Computed values

Formula; Symmetry; Case; Theory; Computed smallest direct gap [eV]
rhombohedral ordered Cd0.8Hg0.2S0.4Se0.6(11-20) slab; R3m; 4.2 Å thin film; HSE06; 2.654